DFT results

1. anatase titanium dioxide, n-type conduction: PBEsol on HSE06 bands (remark: The power factor isn't converged with the carriers' mesh of wavevectors) total density-of-states effective mass at 300 K 0.87 mₑ, 300 K effective density of states of the band 2.1 ×10¹⁹ per cm³, modelled thermoelectric power at 1 × 10¹⁸ carriers/cm³ and 300 K -430 uV/K, modelled peak thermoelectric power factor at 300 K 17 μW/(cm K²), ε_inf 5.40, static relative permittivity 52.6
2. zircon-type ScVO4 (I41/amd), electrons: PBEsol on HSE06 bands total density-of-states effective mass at 300 K 1.1 mₑ, 300 K effective density of states of the band 2.9 ×10¹⁹ per cm³, modelled thermoelectric power at 1 × 10¹⁸ carriers/cm³ and 300 K -450 uV/K, modelled peak thermoelectric power factor at 300 K 3.6 μW/(cm K²), ε_inf 4.30, static relative permittivity 18.5
3. chalcopyrite zinc silicon arsenide, holes: PBEsol on HSE06 bands with spin–orbit coupling total density-of-states effective mass at 300 K 0.36 mₑ, 300 K effective density of states of the band 0.53 ×10¹⁹ per cm³, modelled thermoelectric power at 1 × 10¹⁸ carriers/cm³ and 300 K 320 uV/K, modelled peak thermoelectric power factor at 300 K 19 μW/(cm K²), ε_inf 10.9, static relative permittivity 12.5
4. 1T-ZrS2 (P-3m1), electrons: PBEsol on HSE06 bands total density-of-states effective mass at 300 K 2.1 mₑ, 300 K effective density of states of the band 7.5 ×10¹⁹ per cm³, modelled thermoelectric power at 1 × 10¹⁸ carriers/cm³ and 300 K -530 uV/K, modelled peak thermoelectric power factor at 300 K 9.5 μW/(cm K²), ε_inf 8.20, static relative permittivity 37.3